First-principles data

Q: What does r2SCAN give for Na2LiMgB6C6 in Cm, No. 8?
A: The unit cell volume (32 atoms) is 309.8 Å³ and the volume per atom is 9.680 Å³.